Compound & Symmetry & Theory & Result \\
\hline
MgSiF$_6$ & P$\bar{3}$1c, #163 & DFT (r2SCAN) & cell volume V (16 atoms) 164.6 Å³ \\
Tl$_4$MnIn$_3$S$_8$ & R$\bar{3}$m, #166 & DFT (r2SCAN) & unit cell volume (hexagonal axes) 1126 Å³; number of atoms in the cell 48 \\